Simulation summary

trigonal SrGe2 | GGA-PBEsol | unit cell volume (Z = 1) 74.21 Å³ | volume per atom 24.74 Å³
LiBi2AuSe4 in C2/c, monoclinic | r²SCAN+rVV10 | unit cell volume (Z = 4) 811.2 Å³
RuCoCuAl in P4mm | r²SCAN | unit-cell volume 49.02 Å³ | number of atoms in the cell 4
KFeH3 in P63/mmc | r²SCAN | unit cell volume 130.5 Å³ | number of formula units Z 2
ordered Mg0.5Zn0.5O in Pmn21, orthorhombic | GGA-PBEsol | unit cell volume 94.86 Å³ | number of atoms in the cell 8
W2PtRu in Amm2, orthorhombic | GGA-PBEsol | cell volume 237.1 Å³ | number of formula units Z 4 | volume per atom 14.82 Å³
NaAu3S2 in C2/m, monoclinic | GGA-PBE | conventional cell volume 595.5 Å³ | number of atoms in the cell 24
L12 TiZn3 in Pm-3m | optB88-vdW | unit cell volume 59.33 Å³ | number of formula units Z 1
Pt3Al in Pm-3m, cubic | GGA-PBEsol | unit cell volume (4 atoms) 58.08 Å³ | volume per atom 14.52 Å³
Zn3Ga5 in R-3m, rhombohedral | MACE-MPA-0 (machine-learned potential) | unit-cell volume (hexagonal axes) 424.1 Å³ | number of atoms in the cell 24
Mg6ZnO7 in R-3m, rhombohedral | PW91 | cell volume V (hexagonal axes, Z = 3) 411.8 Å³
SrIr2 in Fd-3m, cubic | r²SCAN | conventional cell volume (Z = 8) 456.5 Å³